Calculated properties

Nb2CoIrNi8 [P-4m2], -1.6% uniaxial strain along [100] / PBEsol+DMFT / largest lasting magnetic moment of any d shell in the paramagnetic regime: 1.288 μB / instantaneous d-shell moment (maximum over sites): 1.742 μB / quasiparticle mass renormalisation: 2.553
MnBeZn2O4 [I-42m], -2.4% uniaxial strain along [110], other dimensions held / PBEsol+DMFT / largest lasting magnetic moment of any d shell in the paramagnetic regime: 4.809 μB / instantaneous d-shell moment (maximum over sites): 4.829 μB
AgNiP [P4/nmm], on the lattice of MgNiP / PBEsol+DMFT / largest lasting magnetic moment of any d shell in the paramagnetic regime: 0.082 μB / instantaneous d-shell moment (maximum over sites): 0.998 μB / quasiparticle mass renormalisation: 1.169
Ni2PtMn [P4/mmm] / PBEsol+DMFT / largest lasting magnetic moment of any d shell in the paramagnetic regime: 3.674 μB / instantaneous d-shell moment (maximum over sites): 3.817 μB
Co7Al [Fm-3m], +1.5% uniaxial strain along [001] / PBEsol+DMFT / largest lasting magnetic moment of any d shell in the paramagnetic regime: 0.734 μB / instantaneous d-shell moment (maximum over sites): 1.649 μB / quasiparticle mass renormalisation: 2.109
Ca2MnO4 [I4/mmm], on the lattice of Ca2TaO4 / PBEsol+DMFT / largest lasting magnetic moment of any d shell in the paramagnetic regime: 3.005 μB / instantaneous d-shell moment (maximum over sites): 3.207 μB
YFeB [P4/nmm], at 8 GPa / PBEsol+DMFT / largest lasting magnetic moment of any d shell in the paramagnetic regime: 0.373 μB / instantaneous d-shell moment (maximum over sites): 1.749 μB / quasiparticle mass renormalisation: 1.310
Cs2NaRhF6 [Fm-3m] / PBEsol+DMFT / largest lasting magnetic moment of any d shell in the paramagnetic regime: 0.020 μB / instantaneous d-shell moment (maximum over sites): 0.790 μB
RuAl2 [Fddd], +1% biaxial strain in the (001) plane / PBEsol+DMFT / largest lasting magnetic moment of any d shell in the paramagnetic regime: 0.047 μB / instantaneous d-shell moment (maximum over sites): 1.408 μB
ZrNiAuAl [P-3m1] / PBEsol+DMFT / largest lasting magnetic moment of any d shell in the paramagnetic regime: 0.069 μB / instantaneous d-shell moment (maximum over sites): 1.024 μB / quasiparticle mass renormalisation: 1.098
Cr4ZrSe8 [P-3m1], +1.5% biaxial strain in the (0001) plane / PBEsol+DMFT / largest lasting magnetic moment of any d shell in the paramagnetic regime: 3.083 μB / instantaneous d-shell moment (maximum over sites): 3.337 μB
MnAu4 [I4/m] / PBEsol+DMFT / largest lasting magnetic moment of any d shell in the paramagnetic regime: 3.942 μB / instantaneous d-shell moment (maximum over sites): 4.022 μB
Ti2CuAg3 [P-6m2], +0.75% biaxial strain in the (11-20) plane / PBEsol+DMFT / largest lasting magnetic moment of any d shell in the paramagnetic regime: 0.324 μB / instantaneous d-shell moment (maximum over sites): 1.715 μB / quasiparticle mass renormalisation: 1.264
ZrCo7 [Fm-3m], on the lattice of ZrIr7 / PBEsol+DMFT / largest lasting magnetic moment of any d shell in the paramagnetic regime: 1.625 μB / instantaneous d-shell moment (maximum over sites): 1.913 μB
VSnS2Se2 [P-3m1] / PBEsol+DMFT / largest lasting magnetic moment of any d shell in the paramagnetic regime: 0.826 μB / instantaneous d-shell moment (maximum over sites): 1.959 μB / quasiparticle mass renormalisation: 1.798
Cs3CrO8 [I-42m] / PBEsol+DMFT / largest lasting magnetic moment of any d shell in the paramagnetic regime: 1.120 μB / instantaneous d-shell moment (maximum over sites): 1.840 μB
TiMoCo3Pt3 [P-4m2], -2.25% biaxial strain in the (001) plane, other dimensions held / PBEsol+DMFT / largest lasting magnetic moment of any d shell in the paramagnetic regime: 0.816 μB / instantaneous d-shell moment (maximum over sites): 1.771 μB / quasiparticle mass renormalisation: 1.747
mercury(II) metavanadate (HgV2O6) [C2/m] / PBEsol+DMFT / largest lasting magnetic moment of any d shell in the paramagnetic regime: 0.054 μB / instantaneous d-shell moment (maximum over sites): 1.468 μB
YCrPt6 [P4/mmm], Pd_Pt (next to 8 Pt and 4 Y), 1 in 24 / PBEsol+DMFT / largest lasting magnetic moment of any d shell in the paramagnetic regime: 3.797 μB / instantaneous d-shell moment (maximum over sites): 3.983 μB
NbW3S3Se5 [P3m1], -2% biaxial strain in the (0001) plane / PBEsol+DMFT / largest lasting magnetic moment of any d shell in the paramagnetic regime: 0.197 μB / instantaneous d-shell moment (maximum over sites): 1.689 μB / quasiparticle mass renormalisation: 1.096
V2AlN [P63/mmc], (11-20) surface, 4.3 Å film / PBEsol+DMFT / largest lasting magnetic moment of any d shell in the paramagnetic regime: 0.268 μB / instantaneous d-shell moment (maximum over sites): 1.832 μB / quasiparticle mass renormalisation: 1.333
Mg6CrMnO8 [P4/mmm], V_O⁰ (next to 4 Mg and 2 Mn), 32-atom cell / PBEsol+DMFT / largest lasting magnetic moment of any d shell in the paramagnetic regime: 4.802 μB / instantaneous d-shell moment (maximum over sites): 4.822 μB
Nb3Au [Pm-3n] / PBEsol+DMFT / largest lasting magnetic moment of any d shell in the paramagnetic regime: 0.203 μB / instantaneous d-shell moment (maximum over sites): 1.758 μB
V6CN2 [P-31m] / PBEsol+DMFT / largest lasting magnetic moment of any d shell in the paramagnetic regime: 0.126 μB / instantaneous d-shell moment (maximum over sites): 1.803 μB / quasiparticle mass renormalisation: 1.275
Co2FeSn [P4/mmm] / PBEsol+DMFT / largest lasting magnetic moment of any d shell in the paramagnetic regime: 2.615 μB / instantaneous d-shell moment (maximum over sites): 2.790 μB
Sc2Ti6N [Fm-3m] / PBEsol+DMFT / largest lasting magnetic moment of any d shell in the paramagnetic regime: 0.228 μB / instantaneous d-shell moment (maximum over sites): 1.674 μB / quasiparticle mass renormalisation: 1.242
lead ferrotantalate (Pb2FeTaO6) [P4/mmm], -1.2% biaxial strain in the (110) plane / PBEsol+DMFT (remark: not the ground state) / largest lasting magnetic moment of any d shell in the paramagnetic regime: 4.645 μB / instantaneous d-shell moment (maximum over sites): 4.677 μB
Nb4N5 [I4/m] / PBEsol+DMFT / largest lasting magnetic moment of any d shell in the paramagnetic regime: 0.066 μB / instantaneous d-shell moment (maximum over sites): 1.552 μB / quasiparticle mass renormalisation: 1.068
Mn6Te5S [R3], +1.6% uniaxial strain along [11-20], other dimensions held / PBEsol+DMFT / largest lasting magnetic moment of any d shell in the paramagnetic regime: 4.786 μB / instantaneous d-shell moment (maximum over sites): 4.808 μB
Hf5CrN6 [C2/m] / PBEsol+DMFT (remark: not the ground state) / largest lasting magnetic moment of any d shell in the paramagnetic regime: 2.296 μB / instantaneous d-shell moment (maximum over sites): 2.641 μB
Fe2ZnSi [P4/mmm], +1.5% uniaxial strain along [001] / PBEsol+DMFT / largest lasting magnetic moment of any d shell in the paramagnetic regime: 0.541 μB / instantaneous d-shell moment (maximum over sites): 1.710 μB / quasiparticle mass renormalisation: 1.676
FeV2S6 [C2/m] / PBEsol+DMFT / largest lasting magnetic moment of any d shell in the paramagnetic regime: 0.306 μB / instantaneous d-shell moment (maximum over sites): 1.769 μB / quasiparticle mass renormalisation: 1.232